Q: What does r2SCAN meta-GGA give for O$_5$PbRa$_3$ [I4/mcm]?
A: The formation energy from the elements is -2.1 eV atom⁻¹.

Q: What does DFT (PBE) give for LuO$_3$Sm [P2$_1$/m]?
A: The formation energy from the elements is -3.4 eV atom⁻¹.

Task: estimate the r²SCAN+U result for Ba$_6$Mn$_2$O$_{18}$PdTe$_3$ [P$\bar{3}$m1].
Answer: formation energy from the elements -2.3 eV atom⁻¹

Q: What does r2SCAN meta-GGA give for NaSeTl [P4/nmm]?
A: The formation energy from the elements is -0.8 eV atom⁻¹.

Measurements on Na2MnO4 (phase not stated) find a formation enthalpy of -1146 kJ/mol, or -1.697 eV/atom.
Q: What does r²SCAN+U+rVV10 give for Na$_2$MnO$_4$ (sodium manganate) [Cmcm]?
A: The formation energy from the elements is -1.6 eV atom⁻¹.

Task: estimate the r2SCAN meta-GGA result for BaCl$_3$Li [Imma].
Answer: formation energy from the elements -2.6 eV atom⁻¹

Q: What does r2SCAN meta-GGA give for CuFePd$_2$ [I4/mmm]?
A: The formation energy from the elements is -0.2 eV atom⁻¹.

Q: What does r²SCAN+rVV10 give for O$_6$UW [P$\bar{1}$]?
A: The formation energy from the elements is -2.7 eV atom⁻¹.